r²SCAN run on LaBiO4 (C2/c) finished: bulk modulus B = 122 GPa